DFT results

formula	symmetry	theory	result
Ca₂MnO₃	I4/mmm, No. 139	r2SCAN+U	volume of the conventional unit cell (Z = 2) 154.2 Å³
Mg5ZnSe6	Cm	HSE06	unit cell volume (24 atoms) 620.0 Å³
Ca2Cu3ZnMn2Se8	Cm	r2SCAN	unit cell volume 734.7 Å³; number of atoms in the cell 32; volume per atom 22.96 Å³
Cu₂MnGeSe₄	Pmn2₁, No. 31	r2SCAN	conventional cell volume 357.3 Å³; number of atoms in the cell 16
Sn₂BiPSe₅	Cmc2₁, No. 36	PBEsol	volume of the conventional unit cell 958.4 Å³; number of atoms in the cell 36
Sc₂Zr₂Ag	I4/mmm, No. 139	PBEsol	cell volume (10 atoms) 212.0 Å³
AuCd₂	Fm-3m, No. 225	PBEsol	unit cell volume 268.2 Å³; number of formula units Z 4
InGaSe₂Te	P3m1, No. 156	LDA	unit-cell volume (15 atoms) 362.8 Å³; volume per atom 24.19 Å³